First-principles data

compound & space group & method & result \\
\hline
AgLi₃S₂ & Ibam & PBE & volume 17.5 Å³ per atom \\
Ge5C3 & P-43m & GFN1-xTB (tight binding) & longitudinal speed of sound in a polycrystal 6.266 km/s; transverse speed of sound in a polycrystal 3.568 km/s; elastic Debye temperature 475.5 K \\
anyuiite (AuPb₂) & - & r2SCAN & shear modulus 11 GPa; Young's modulus 32 GPa \\
cesium tin iodide (CsSnI₃) & C2/m & r2SCAN+rVV10 & density 4.51 g/cm³; energy above competing phases 59 meV/atom; cohesive energy 2.73 eV/atom \\